- a-Zr–Ba–O–N (28.4 at.% Zr, 9.5 at.% Ba, 54.1 at.% O and 8.1 at.% N): r2SCAN+rVV10 (remark: a learned potential made the glass; this method failed its lab check; its conductivities tend to be low) Allen-Feldman thermal conductivity (600 K) 0.859 W/(m K)
- Co1 Ru3 (P6_3/mmc, #194): r²SCAN Neel temperature 81 K, mean field temperature 153 K, Curie Weiss temperature -224 K
- Pt4 Rh1 W1 (Pmmm, #47): r²SCAN electrons per atom (filled shells, W 5d) 4.8, band centre from the Fermi level (filled shells, W 5d) -3.68 eV, electrons per atom (filled shells, Rh 4d) 8.2, band centre from the Fermi level (filled shells, Rh 4d) -2.74 eV, electrons per atom (filled shells, Pt 5d) 8.9, band centre from the Fermi level (filled shells, Pt 5d) -3.95 eV
- Sc5 Si1 Te5 (C2/m, #12): r2SCAN+rVV10 colour CIELAB (L*) 69, colour CIELAB (a*) -1, colour CIELAB (b*) -1, colour CIELAB (C*) 2